Simulation summary

- Hf3MnO (space group Pm-3m): HSE06 (remark: another spin order may be lower) net magnetic moment per formula unit 3.13 μB
- monoclinic La2FeMoO6 (space group P2_1/c, No. 14): HSE06 total spin moment 8.0 μB per formula unit
- tetragonal MnPd3Ga2 (space group P4/mmm, No. 123): r2SCAN net moment 0.00 μB per formula unit
- rhombohedral RuBO3 (space group R-3c, No. 167): r2SCAN magnetic moment 0.00 μB/formula unit
- SrSO4 (space group P212121): HSE06 net magnetic moment 0.00 μB per formula unit
- orthorhombic FePd3Ag (space group Cmcm, No. 63): HSE06 (remark: another spin order may be lower) net moment 4.29 μB/formula unit
- tetragonal FeCoIn (space group I4mm, No. 107): BEEF-vdW (remark: another spin order may be lower) magnetic moment 4.15 μB/formula unit
- tetragonal InGaS2 (space group I4/mcm, No. 140): r2SCAN+rVV10 total magnetic moment 0.00 μB/formula unit